Simulation summary

monoclinic CsLaP₄O₁₂ (#4) was studied in PBE, where its unit cell volume equals 612.4 Å³, its number of atoms in the cell equals 36 and its volume per atom equals 17.01 Å³. Within r2SCAN, tetragonal Y-Sc-Ag compound YScAg (#107) is found to have a unit cell volume of 145.5 Å³, a number of atoms in the cell of 6 and a volume per atom of 24.25 Å³. Within r2SCAN, orthorhombic BaSrBiInS₅ (#36) is found to have a unit-cell volume (Z = 4) of 957.5 Å³. Within r2SCAN+rVV10, tetragonal barium uranium telluride (BaU₂Te₅) (#140) is found to have a unit cell volume (Z = 4) of 1043 Å³. Within HSE06, wurtz-stannite Ag₂HgGeS₄ is found to have a conventional cell volume (Z = 2) of 373.4 Å³. Within B3LYP, CdSc2S4 (Fd-3m) is found to have a unit cell volume (56 atoms) of 1295 Å³. Within PBE, monoclinic GePb₃C₆ (#8) is found to have a unit cell volume (Z = 2) of 355.8 Å³. tetragonal Sc₂GeO₂ (#139) was studied in PBEsol, where its unit cell volume equals 154.7 Å³ and its number of atoms in the cell equals 10.